Calculated properties

compound & space group & method & result \\
\hline
LaInO & P4/nmm & DFT-r2SCAN & volume of the conventional unit cell (Z = 2) 143.3 Å³; volume per atom 23.89 Å³ \\
L12 FePt$_{3}$ & Pm$\bar{3}$m & B3LYP & volume of the conventional unit cell 61.84 Å³; number of formula units Z 1 \\
PbBeS$_{2}$ & I4/mcm & PET-OMat-S (machine-learned potential) & volume of the conventional unit cell (Z = 4) 313.1 Å³; volume per atom 19.57 Å³ \\
Re$_{9}$Os$_{9}$B$_{2}$ & Pmm2 & DFT-r2SCAN & volume of the conventional unit cell 270.8 Å³; number of formula units Z 1; volume per atom 13.54 Å³ \\
MnFeO$_{3}$ & R3c & DFT-PBEsol & volume of the conventional unit cell (hexagonal axes, 30 atoms) 284.1 Å³ \\
Pb3ZnTe4 & R-3m & PET-MAD-S 1.6 (machine-learned potential) & volume of the conventional unit cell (hexagonal axes, Z = 3) 765.7 Å³ \\
CsRbSnBr$_{6}$ & F$\bar{4}$3m & PET-OMAD-S (machine-learned potential) & volume of the conventional unit cell (36 atoms) 1231 Å³; volume per atom 34.19 Å³ \\
VIrCoSn & F$\bar{4}$3m & SOGGA & volume of the conventional unit cell 228.7 Å³; number of formula units Z 4 \\
Fe3C2 & Cmcm & DFT-PBEsol & volume of the conventional unit cell (20 atoms) 165.5 Å³ \\
Ac$_{2}$Rh$_{5}$B$_{4}$ & Fmmm & DFT-r2SCAN & volume of the conventional unit cell 653.4 Å³; number of atoms in the cell 44; volume per atom 14.85 Å³ \\
LuRuO$_{4}$ & P2$_{1}$2$_{1}$2 & DFT-r2SCAN & volume of the conventional unit cell 143.5 Å³; number of formula units Z 2 \\
Zr6C3O2 & C2/m & DFT-r2SCAN & volume of the conventional unit cell (Z = 2) 303.1 Å³ \\
Hf$_{3}$ScTi$_{4}$P$_{4}$ & I4mm & GAM & volume of the conventional unit cell (Z = 2) 369.1 Å³; volume per atom 15.38 Å³ \\
CoRuP & Pnma & DFT-r2SCAN & volume of the conventional unit cell (Z = 4) 139.2 Å³ \\
TiTa$_{3}$Nb$_{2}$ & Cmmm & DFT-r2SCAN & volume of the conventional unit cell 214.8 Å³; number of atoms in the cell 12; volume per atom 17.90 Å³ \\
CuZr & Cm & DFT-PBE & volume of the conventional unit cell (16 atoms) 281.6 Å³; volume per atom 17.60 Å³ \\
BaSrMgSe3 & Pnma & r²SCAN+rVV10 & volume of the conventional unit cell 692.4 Å³; number of atoms in the cell 24; volume per atom 28.85 Å³ \\
Ru4Pt & Immm & DFT-PBEsol & volume of the conventional unit cell 136.6 Å³; number of atoms in the cell 10 \\
Ba4Ga4SnSe12 & P-421c & rVV10 & volume of the conventional unit cell 1261 Å³; number of atoms in the cell 42 \\
AlB2-type ZrB$_{2}$ & - & LAK & volume of the conventional unit cell (Z = 1) 31.38 Å³ \\
SrIn$_{2}$RuO$_{6}$ & R3 & DFT-r2SCAN & volume of the conventional unit cell (hexagonal axes, 240 atoms) 3000 Å³ \\
CeIr$_{5}$ & F$\bar{4}$3m & DFT-PBE & volume of the conventional unit cell (24 atoms) 411.4 Å³; volume per atom 17.14 Å³ \\
MnFeSi2N4 & Pc & DFT-r2SCAN & volume of the conventional unit cell 168.2 Å³; number of formula units Z 2; volume per atom 10.51 Å³ \\
Ta$_{3}$W$_{2}$Co & P4/mmm & EAM (force field) & volume of the conventional unit cell (6 atoms) 96.41 Å³ \\
Ba$_{2}$LaMg$_{9}$ & R$\bar{3}$m & DFT-r2SCAN & volume of the conventional unit cell (hexagonal axes, 36 atoms) 1082 Å³ \\
C$_{30}$H$_{30}$Er$_{2}$N$_{2}$O$_{16}$ & P$\bar{1}$ & r²SCAN+rVV10 & volume of the conventional unit cell 772.8 Å³; number of formula units Z 1; volume per atom 9.660 Å³ \\
FeSc$_{7}$Cl$_{12}$ & R$\bar{3}$ & DFT-r2SCAN & volume of the conventional unit cell (hexagonal axes) 1407 Å³; number of atoms in the cell 60 \\
ScSb$_{3}$Se$_{6}$ & R3m & DFT (LDA) & volume of the conventional unit cell (hexagonal axes, 30 atoms) 758.5 Å³ \\
ZrVTi$_{2}$Si$_{4}$ & Cmmm & DFT-PBEsol & volume of the conventional unit cell 235.5 Å³; number of formula units Z 2; volume per atom 14.72 Å³ \\
HfTe & Pnma & DFT-r2SCAN & volume of the conventional unit cell (Z = 4) 191.4 Å³ \\
Ni$_{5}$Al$_{3}$ & Im$\bar{3}$m & DFT (LDA) & volume of the conventional unit cell 176.2 Å³; number of atoms in the cell 16; volume per atom 11.01 Å³ \\
Sr7HgSc16Se32 & C2/m & HSEsol & volume of the conventional unit cell 2936 Å³; number of formula units Z 2 \\